crystal	symmetry	method	real part of the dielectric function at 633 nm	imaginary part of the dielectric constant at a wavelength of 633 nm
tetragonal Pd4Ba2Ge3Sb	P-4m2, No. 115	DFT-r2SCAN	-8.4	14
orthorhombic Ga3AgMg4	Pmma, No. 51	DFT-r2SCAN	-25	12
Mo3CrB4	Amm2	DFT-r2SCAN	-3.4	23
CoGa5	I4/mcm	DFT-r2SCAN	14	53
Y2Ru2CP2	C2/m	DFT-r2SCAN	1.1	20
La5RuGa2	Pbam	DFT-r2SCAN	-1.3	23
monoclinic Y3LuS4	C2/m, No. 12	DFT-r2SCAN	-8.0	1.9
tetragonal SnLa4Sb2Te	I-4m2, No. 119	r2SCAN+rVV10	7.4	9.6